Simulation summary

monoclinic Cd1 Cu2 In2 Se5 (Cm, #8) by r²SCAN -> net magnetic moment 0.00 μB per formula unit